Calculated properties

crystal, symmetry, method, remark, result
CaFeOSe, P21, TASK, -, magnetic moment 0.00 μB/formula unit
tetragonal Cu2NiSnS4, "I-4, tetragonal", LDA, other calculations of this phase find no net moment, net moment per formula unit 0.97 μB
monoclinic NiCr2S4, "C2/m, monoclinic", r2SCAN, -, net magnetic moment 0.00 μB per formula unit
hexagonal Li6AlSi2, "P-6m2, hexagonal", r2SCAN, -, magnetic moment per formula unit 0.00 μB
CrNb21O17, P4/mmm, r2SCAN, the magnetic order is undecided, magnetic moment per formula unit 0.62 μB
tetragonal Ti2Nb2In, "I4/mmm, tetragonal", r2SCAN, -, total magnetic moment 0.00 μB/formula unit
tetragonal CsCrH2, "I-42d, tetragonal", r2SCAN+rVV10, -, total spin moment 0.00 μB per formula unit
rhombohedral InSbSe2, "R-3m, rhombohedral", r2SCAN, -, total magnetic moment 0.00 μB/formula unit
rhombohedral BiMn2ScO6, "R3, rhombohedral", LDA, -, total spin moment 8.0 μB/formula unit
orthorhombic RbN, "Immm, orthorhombic", r2SCAN+rVV10, -, net magnetisation 0.00 μB per formula unit
tetragonal Fe5MoGe2, "P-4m2, tetragonal", PBEsol, another spin order may be lower, magnetic moment 8.97 μB per formula unit
cubic HgAl2O4, "Fd-3m, cubic", r2SCAN+rVV10, -, magnetic moment per formula unit 0.00 μB
FeCo2Ge, Fm-3m, BEEF-vdW, -, magnetic moment per formula unit 5.45 μB
Rb3MgFe2F9, P63/mmc, PBE+U, another spin order may be lower, magnetic moment 8.00 μB/formula unit
Mn3Fe3GeP2, P-6, r2SCAN, -, magnetic moment 13.61 μB per formula unit
orthorhombic ScTe3, "Cmcm, orthorhombic", vdW-DF3-opt2, -, total magnetic moment 0.00 μB/formula unit